Calculated properties

compound; space group; theory; bandgap calculated with spin–orbit coupling (SOC) [eV]
rhombohedral Sc3TiTa3N8; #166; HSE06; 0.00